DFT results

EAM (force field) run on Ag3Au5Al6 in Amm2 finished: unit cell volume (Z = 2) = 486.9 Å³
r²SCAN+D4 run on C18H4F4N4Se4 in P-1 finished: unit cell volume (Z = 1) = 433.6 Å³
r2SCAN run on Sc4InAl in P-6m2 finished: unit cell volume = 133.0 Å³, number of atoms in the cell = 6
r2SCAN run on Ba3FeN3 in P6_3/m finished: unit cell volume = 316.0 Å³, number of formula units Z = 2
HSE06 run on RbK4CuBi2 in R-3m finished: unit cell volume (hexagonal axes) = 935.8 Å³, number of formula units Z = 3
PBE run on Cd2ZnTe3 in I-4m2 finished: unit cell volume = 406.9 Å³, number of atoms in the cell = 12
r2SCAN run on NbNi2Al in P4/mmm finished: unit cell volume = 51.39 Å³, number of formula units Z = 1
PBE run on TmFeNi3B4 in Pmn2_1 finished: unit cell volume (18 atoms) = 176.2 Å³, volume per atom = 9.790 Å³
LDA run on MgCdZn5Se7 in R3m finished: unit cell volume (hexagonal axes) = 961.5 Å³, number of formula units Z = 3
r2SCAN run on YAuS2 in R-3m finished: unit cell volume (hexagonal axes, 12 atoms) = 320.5 Å³
r2SCAN run on PdCu4Si in C2/m finished: unit cell volume = 146.4 Å³, number of formula units Z = 2
HSE06 run on AgNiAu3Sn in R3m finished: unit cell volume (hexagonal axes, Z = 3) = 327.1 Å³
r2SCAN run on MnNi3Pd in I4mm (remark: doubtful) finished: unit cell volume (Z = 2) = 122.4 Å³, volume per atom = 12.24 Å³
PBEsol run on Cs4Li3AgTi2Te8 in C2 finished: unit cell volume = 1266 Å³, number of formula units Z = 2, volume per atom = 35.16 Å³
r²SCAN+rVV10 run on WSeBr3 in C2/m finished: unit cell volume (20 atoms) = 536.2 Å³
PET-OMat-S+D3(BJ) (machine-learned potential) run on GaAlNP in P3m1 finished: unit cell volume = 119.2 Å³, number of atoms in the cell = 8
r2SCAN run on Cd2In3GaS8 in C2 finished: unit cell volume = 706.7 Å³, number of formula units Z = 2
r²SCAN+SOC run on Hg4SnSe5 in I4/mmm finished: unit cell volume (Z = 2) = 481.2 Å³
r2SCAN run on NaBiSe2 in R-3m finished: unit cell volume (hexagonal axes) = 322.9 Å³, number of atoms in the cell = 12
PBEsol run on Ba2ZrGeO6 in Fm-3m finished: unit cell volume (Z = 4) = 525.2 Å³
SevenNet-l3i5+D3(BJ) (machine-learned potential) run on Sn4O2F2IBr in Cmm2 finished: unit cell volume (20 atoms) = 419.4 Å³
r2SCAN run on Ti6NbV7S26 in P-3 finished: unit cell volume = 756.8 Å³, number of formula units Z = 1
PW91 run on Hg2SSe in R-3m finished: unit cell volume (hexagonal axes) = 278.2 Å³, number of formula units Z = 3
r2SCAN run on InMo3F12 in P2_1/c finished: unit cell volume (32 atoms) = 457.0 Å³, volume per atom = 14.28 Å³